compound  symmetry  case  theory  result  experiment
Zr3Zn4  I4/mmm  -  r²SCAN  convex hull distance ΔE_hull 133 meV/atom; atomization energy per atom 3.49 eV per atom; total density of states (TDOS) at E_F 0.56 per eV per atom; band-structure Sommerfeld coefficient γ_band 9.31 mJ/(mol K²); crystallographic density D_x 7.13 g/cc  -
MgNi4P3  #123  -  r²SCAN  convex hull distance ΔE_hull 7 meV/atom; atomization energy per atom 4.39 eV per atom; total density of states (TDOS) at E_F 0.53 per eV per atom; band-structure Sommerfeld coefficient γ_band 9.92 mJ/(mol K²); crystallographic density D_x 5.82 g/cc  -
Hf6RuAs2  #189  -  r²SCAN  convex hull distance ΔE_hull 86 meV/atom; atomization energy per atom 6.31 eV per atom; total density of states (TDOS) at E_F 0.73 per eV per atom; band-structure Sommerfeld coefficient γ_band 15.57 mJ/(mol K²); crystallographic density D_x 12.69 g/cc; ΔE_f with SOC -0.730 eV per atom  -
Ca2Au5Ge2  #123  -  r²SCAN  convex hull distance ΔE_hull 79 meV/atom; atomization energy per atom 3.71 eV per atom; total density of states (TDOS) at E_F 0.25 per eV per atom; band-structure Sommerfeld coefficient γ_band 5.31 mJ/(mol K²); crystallographic density D_x 11 g/cc; ΔE_f with SOC -0.491 eV per atom  -
CaY2Se4  #74  -  r2SCAN+rVV10  50 K vibrational entropy 27.3 J/(mol K); 100 K vibrational entropy 90.3 J/(mol K); 200 K vibrational entropy 189.7 J/(mol K); 298 K vibrational entropy 254.8 J/(mol K); 600 K vibrational entropy 373.8 J/(mol K); 1000 K vibrational entropy 462.7 J/(mol K)  -
A15 V3Pt  Pm-3n  -  r²SCAN  constant-volume heat capacity at 50 K 18.8 J/(mol K); constant-volume heat capacity at 100 K 54.4 J/(mol K); constant-volume heat capacity at 200 K 84.0 J/(mol K); constant-volume heat capacity at 298 K 92.0 J/(mol K); constant-volume heat capacity at 600 K 97.6 J/(mol K); constant-volume heat capacity at 1000 K 99.2 J/(mol K)  -
Mn3Ge  #194  under 16 GPa pressure  PBEsol+DMFT  coefficient of the T-linear term in the electronic heat capacity 52.40 mJ/(mol K²)  Mn3Ge (phase not stated) at ambient pressure: Sommerfeld coefficient 22.48 mJ/(mol K²) (single crystal, fit over 2-15 K, low-temperature specific heat)
Cu5Au4Zn  C2/m  -  r²SCAN  convex hull distance ΔE_hull 11 meV/atom; atomization energy per atom 3.54 eV per atom; total density of states (TDOS) at E_F 0.30 per eV per atom; band-structure Sommerfeld coefficient γ_band 7.0 mJ/(mol K²); crystallographic density D_x 13.71 g/cc; ΔE_f with SOC -0.090 eV per atom  -
CaPt2B2C  #139  -  r²SCAN  convex hull distance ΔE_hull 24 meV/atom; atomization energy per atom 6.17 eV per atom; total density of states (TDOS) at E_F 0.13 per eV per atom; band-structure Sommerfeld coefficient γ_band 1.80 mJ/(mol K²); crystallographic density D_x 9.93 g/cc; ΔE_f with SOC -0.580 eV per atom  -
Li3Cu4CrO8  #12  -  r2SCAN+U  convex hull distance ΔE_hull 59 meV/atom; total density of states (TDOS) at E_F 0.31 per eV per atom; band-structure Sommerfeld coefficient γ_band 11.5 mJ/(mol K²); crystallographic density D_x 5.17 g/cc  -
CaSc5Au6  #71  -  r²SCAN  convex hull distance ΔE_hull 21 meV/atom; atomization energy per atom 4.40 eV per atom; total density of states (TDOS) at E_F 0.59 per eV per atom; band-structure Sommerfeld coefficient γ_band 16.6 mJ/(mol K²); crystallographic density D_x 10.05 g/cc; ΔE_f with SOC -0.871 eV per atom  -
ordered Hf0.5Zr1.5C  #164  -  r2SCAN, harmonic  vibrational contribution to the entropy at 298 K using the r²SCAN functional 72.6 J/(mol K); highest Γ-point phonon frequency without LO-TO splitting (r2SCAN) 570 cm^-1; max. imag. phonon freq. (r2SCAN, listed as negative, 0 if none) 0 cm^-1; frequency of the lowest-lying optic mode at the Brillouin-zone centre (r²SCAN, imaginary taken as negative) 131 cm^-1; average phonon frequency (r2SCAN) 289 cm^-1; phonon zero-point energy computed with the r2SCAN functional 53.7 meV/atom  -
In4AsP3  Amm2  -  r2SCAN+rVV10  constant-volume heat capacity at 50 K 62.4 J/(mol K); constant-volume heat capacity at 100 K 113.6 J/(mol K); constant-volume heat capacity at 200 K 165.6 J/(mol K); constant-volume heat capacity at 298 K 182.4 J/(mol K); constant-volume heat capacity at 600 K 195.2 J/(mol K); constant-volume heat capacity at 1000 K 197.6 J/(mol K)  -
NiMn2N2  I4/mmm  -  r²SCAN  convex hull distance ΔE_hull 0.0 meV/atom; atomization energy per atom 4.61 eV per atom; total density of states (TDOS) at E_F 0.23 per eV per atom; band-structure Sommerfeld coefficient γ_band 2.70 mJ/(mol K²); crystallographic density D_x 6.70 g/cc  -
Mo2ZnC  #187  -  PBEsol+DMFT  coefficient of the T-linear term in the electronic heat capacity 4.188 mJ/(mol K²)  -
V2Co2GaSb  #122  -  r²SCAN  constant-volume heat capacity at 50 K 22.2 J/(mol K); constant-volume heat capacity at 100 K 71.4 J/(mol K); constant-volume heat capacity at 200 K 120.6 J/(mol K); constant-volume heat capacity at 298 K 135.0 J/(mol K); constant-volume heat capacity at 600 K 145.8 J/(mol K); constant-volume heat capacity at 1000 K 148.2 J/(mol K)  -
V4MnIr5  #123  -  PBEsol+DMFT  coefficient of the T-linear term in the electronic heat capacity 42.47 mJ/(mol K²)  -
Cr9CoB6  #87  -  r2SCAN+DMFT at 600 K with a fixed double counting  minimum of the magnetic-ion character at the VBM and at the CBM (DMFT, 0 if gapless or if the gap is set by a wide band) 0.00 %; electronic heat capacity coefficient by DMFT 38.2 mJ/(mol K²)  -
Sc3PtN  Pnma  -  r²SCAN  convex hull distance ΔE_hull 19 meV/atom; atomization energy per atom 5.99 eV per atom; total density of states (TDOS) at E_F 0.85 per eV per atom; band-structure Sommerfeld coefficient γ_band 10.00 mJ/(mol K²); crystallographic density D_x 6.95 g/cc; ΔE_f with SOC -1.484 eV per atom  -
TiNi2Si6  P-3m1  -3% biaxial strain in the (0001) plane  PBEsol+DMFT  coefficient of the T-linear term in the electronic heat capacity 9.288 mJ/(mol K²)  -
CuAl2-type Zr2Ni  -  -  PBEsol+DMFT  coefficient of the T-linear term in the electronic heat capacity 7.812 mJ/(mol K²)  Sommerfeld coefficient 14.55 mJ/(mol K²) (CuAl2 type)
FeAlF6  #148  -  r2SCAN+U  constant-volume heat capacity at 50 K 18.4 J/(mol K); constant-volume heat capacity at 100 K 62.4 J/(mol K); constant-volume heat capacity at 200 K 124.8 J/(mol K); constant-volume heat capacity at 298 K 156.0 J/(mol K); constant-volume heat capacity at 600 K 186.4 J/(mol K); constant-volume heat capacity at 1000 K 194.4 J/(mol K)  -
Rb2Pt3PuO12  #166  -  r²SCAN  convex hull distance ΔE_hull 61 meV/atom; atomization energy per atom 4.33 eV per atom; total density of states (TDOS) at E_F 0.09 per eV per atom; band-structure Sommerfeld coefficient γ_band 3.6 mJ/(mol K²); crystallographic density D_x 7.32 g/cc; ΔE_f with SOC -1.280 eV per atom  -
Ti3N5  #129  -  r2SCAN, harmonic, at constant volume  harmonic phonon specific heat C_ph at 298 K using the r2SCAN functional 146.4 J/(mol K)  -
Pt2Ag5Au4  P2/m  -  r²SCAN  convex hull distance ΔE_hull 74 meV/atom; atomization energy per atom 3.58 eV per atom; total density of states (TDOS) at E_F 0.31 per eV per atom; band-structure Sommerfeld coefficient γ_band 8.0 mJ/(mol K²); crystallographic density D_x 14.89 g/cc; ΔE_f with SOC 0.002 eV per atom  -
LaMnSi3  I4mm  -  PBEsol+DMFT  coefficient of the T-linear term in the electronic heat capacity 6.795 mJ/(mol K²)  -
TmNbO4  C2/c  -  r²SCAN  constant-volume heat capacity at 50 K 17.4 J/(mol K); constant-volume heat capacity at 100 K 48.0 J/(mol K); constant-volume heat capacity at 200 K 90.0 J/(mol K); constant-volume heat capacity at 298 K 112.8 J/(mol K); constant-volume heat capacity at 600 K 138.0 J/(mol K); constant-volume heat capacity at 1000 K 145.2 J/(mol K)  -
V2Mo2Al  C2/m  -  r²SCAN  convex hull distance ΔE_hull 85 meV/atom; atomization energy per atom 5.00 eV per atom; total density of states (TDOS) at E_F 0.95 per eV per atom; band-structure Sommerfeld coefficient γ_band 11.15 mJ/(mol K²); crystallographic density D_x 7.33 g/cc  -
TaNiRu  #8  -  r²SCAN  convex hull distance ΔE_hull 73 meV/atom; atomization energy per atom 6.61 eV per atom; total density of states (TDOS) at E_F 0.62 per eV per atom; band-structure Sommerfeld coefficient γ_band 4.41 mJ/(mol K²); crystallographic density D_x 13.5 g/cc; ΔE_f with SOC -0.310 eV per atom  -
SrCaZnP2  Cmc21  -  r²SCAN  constant-volume heat capacity at 50 K 31.0 J/(mol K); constant-volume heat capacity at 100 K 73.0 J/(mol K); constant-volume heat capacity at 200 K 106.5 J/(mol K); constant-volume heat capacity at 298 K 116.0 J/(mol K); constant-volume heat capacity at 600 K 122.5 J/(mol K); constant-volume heat capacity at 1000 K 124.0 J/(mol K)  -
Zr3Ag2Al7  #166  -  r²SCAN  convex hull distance ΔE_hull 81 meV/atom; atomization energy per atom 4.39 eV per atom; total density of states (TDOS) at E_F 0.32 per eV per atom; band-structure Sommerfeld coefficient γ_band 9.0 mJ/(mol K²); crystallographic density D_x 5.39 g/cc  -
MgTa5Ir6  #71  -  r²SCAN  convex hull distance ΔE_hull 5 meV/atom; atomization energy per atom 7.67 eV per atom; total density of states (TDOS) at E_F 0.30 per eV per atom; band-structure Sommerfeld coefficient γ_band 8.4 mJ/(mol K²); crystallographic density D_x 18.38 g/cc; ΔE_f with SOC -0.655 eV per atom  -